Compound & Space group & Method & C_abs/V of a small sphere in water (400–700 nm) [μm²/μm³] & C_abs/V of a small sphere in water (700–1350 nm) [μm²/μm³] \\
\hline
intermetallic Zr5Hg3 & P4/mmm & DFT-r2SCAN & 15 & 5.5 \\
intermetallic LaIrSn & P-62m & DFT-r2SCAN & 11 & 5.5 \\
MgNiSi3 (magnesium nickel silicide) & Cmmm & DFT-r2SCAN & 13 & 5.6 \\
intermetallic Pd4Pt2Au3 & C2/m & DFT-r2SCAN & 17 & 3.3 \\
La2AsO2 & I4/mmm & DFT-r2SCAN & 2.2 & 29 \\
BaY4In5 & P4/mmm & DFT-r2SCAN & 16 & 4.7 \\
Sr2PdP2 & C2/m & DFT-r2SCAN & 14 & 9.0 \\
intermetallic TaPtZn & P-62m & DFT-r2SCAN & 11 & 3.7 \\
ZrMn2Si2 (zirconium manganese silicide) & I4/mmm & DFT-r2SCAN & 16 & 5.8 \\
La2Pd2SiP & P-6m2 & DFT-r2SCAN & 18 & 7.5 \\
Te2Se & P63/mmc & r2SCAN+rVV10 & 8.9 & 1.7 \\
Ti2CuSi2 (titanium copper silicide) & C2/m & DFT-r2SCAN & 14 & 5.3 \\